BaAl2SnO6 (P-3m1)
functional: r2SCAN+D3(BJ)
volume of the unit cell (Z = 1): 126.4 Å³

Zr2WC2 (R3m)
functional: PET-OMat-S (machine-learned potential)
volume of the unit cell (hexagonal axes): 209.5 Å³
number of atoms in the cell: 15
volume per atom: 13.97 Å³

Ce2Ti2Sn2N (I4/mmm, tetragonal)
functional: DFT-PBE
volume of the unit cell (14 atoms): 301.8 Å³

Ru4CoNi3Al8 (I4/mmm, tetragonal)
functional: DFT-r2SCAN
volume of the unit cell: 398.7 Å³
number of atoms in the cell: 32

Li3CuO3 (P4_2/mnm, tetragonal)
functional: LDA+U
volume of the unit cell (28 atoms): 259.2 Å³

rock-salt VN (Fm-3m)
functional: GFN1-xTB (tight binding)
volume of the unit cell: 66.42 Å³
number of atoms in the cell: 8
volume per atom: 8.303 Å³

Cd2OSe (I-42d, tetragonal)
functional: DFT-r2SCAN
volume of the unit cell (16 atoms): 344.8 Å³

Mg3CdZn4O8 (P3m1)
functional: MACE-MPA-0 (machine-learned potential)
volume of the unit cell: 204.8 Å³
number of atoms in the cell: 16

Mg3HgS2Se2 (Pmm2)
functional: PET-OMAD-S (machine-learned potential)
volume of the unit cell (8 atoms): 199.1 Å³
volume per atom: 24.89 Å³

Zr5In3B (P6_3/mcm, hexagonal)
functional: DFT-PBEsol
volume of the unit cell: 359.6 Å³
number of atoms in the cell: 18

BaCo2NbN3 (P2_1/c, monoclinic)
functional: DFT-r2SCAN
volume of the unit cell: 414.7 Å³
number of atoms in the cell: 28

Ta3VCo2 (Fmm2, orthorhombic)
functional: PET-OMat-S (machine-learned potential)
volume of the unit cell (24 atoms): 357.7 Å³

Sc2Pt9Ga (P4/mmm, tetragonal)
functional: DFT (LDA)
volume of the unit cell (Z = 1): 179.5 Å³

Al3Ga5P2Sb6 (Pm, monoclinic)
functional: DFT-PBEsol
volume of the unit cell: 425.6 Å³
number of formula units Z: 1

Hg3(BO3)2 (mercury(II) orthoborate) (R-3c, rhombohedral)
functional: r2SCAN+rVV10
volume of the unit cell (hexagonal axes, 66 atoms): 874.5 Å³

LaAlNb2O8 (P2, monoclinic)
functional: SevenNet-l3i5+D3(BJ) (machine-learned potential)
volume of the unit cell: 146.8 Å³
number of atoms in the cell: 12